{"compound": "MnCoC", "space_group": "P21/c", "method": "r2SCAN meta-GGA", "magnetization [T]": 1.41, "spin polarisation at the Fermi level [%]": -37}